Simulation summary

Crystal & Space group & Functional & Result \\
\hline
TiNi5Ge & Cm & r²SCAN & volume of the conventional unit cell 160.2 Å³; number of formula units Z 2; volume per atom 11.44 Å³ \\
Cs2Ti2O5 & C2/m & HSE06 & volume of the conventional unit cell (18 atoms) 324.9 Å³ \\
Ga4CO4 & Cmc2_1 & GGA-PBEsol & volume of the conventional unit cell 490.8 Å³; number of atoms in the cell 36 \\
InAlN2 & Cm & PBE+D3(BJ) & volume of the conventional unit cell 312.3 Å³; number of atoms in the cell 24 \\
Rh2Te5 & P-1 & r2SCAN+rVV10 & volume of the conventional unit cell (Z = 4) 681.8 Å³ \\
RbK3Ga4H4 & Pm & r²SCAN & volume of the conventional unit cell 267.3 Å³; number of atoms in the cell 12 \\
Ti3Ni13 & P-6m2 & r²SCAN & volume of the conventional unit cell (Z = 1) 178.9 Å³ \\
InSb-I & - & GGA-PBE & volume of the conventional unit cell 295.7 Å³; number of formula units Z 4; volume per atom 36.96 Å³ \\
Sr2CuPBi & P2_1/m & LDA & volume of the conventional unit cell (Z = 2) 277.3 Å³ \\
CdNpO4 & Cmmm & r2SCAN+U & volume of the conventional unit cell 168.6 Å³; number of formula units Z 2 \\
Sr2HfZr2O8 & C2/m & r²SCAN & volume of the conventional unit cell (26 atoms) 398.0 Å³ \\
LiAgAl2S4 & I-4 & GGA-PBE & volume of the conventional unit cell 334.6 Å³; number of formula units Z 2; volume per atom 20.91 Å³ \\
InAl2 & P-3m1 & GGA-PBEsol & volume of the conventional unit cell (Z = 1) 58.51 Å³ \\
Ga2NAs & R3m & PET-MAD-S 1.6 (machine-learned potential) & volume of the conventional unit cell (hexagonal axes, Z = 3) 200.6 Å³; volume per atom 16.71 Å³ \\
In3BiTe & P21/m & r2SCAN+rVV10 & volume of the conventional unit cell 318.5 Å³; number of formula units Z 2 \\
SrGe2 & I41/amd & r²SCAN & volume of the conventional unit cell 305.0 Å³; number of atoms in the cell 12 \\
Mg4S2SeTe & C2/m & HSE06 & volume of the conventional unit cell (16 atoms) 325.4 Å³; volume per atom 20.34 Å³ \\
Ge5C7 & Cm & r²SCAN & volume of the conventional unit cell (24 atoms) 295.2 Å³ \\
Na3Ag3As2 & R-3m & HSE06 & volume of the conventional unit cell (hexagonal axes) 571.3 Å³; number of atoms in the cell 24 \\
W3CrN4 & P3m1 & PET-OMat-S (machine-learned potential) & volume of the conventional unit cell 92.40 Å³; number of atoms in the cell 8; volume per atom 11.55 Å³ \\
antiperovskite Sr3PbO & Pm-3m & PET-OMAD-S (machine-learned potential) & volume of the conventional unit cell 133.9 Å³; number of atoms in the cell 5 \\
In3Ga3Sb5As & Cm & GGA-PBEsol & volume of the conventional unit cell (Z = 2) 731.0 Å³ \\
Ta2GaC & R-3m & PET-MAD-S 1.6 (machine-learned potential) & volume of the conventional unit cell (hexagonal axes) 170.1 Å³; number of atoms in the cell 12 \\
KCdAs & P63/mmc & r²SCAN & volume of the conventional unit cell (6 atoms) 178.6 Å³ \\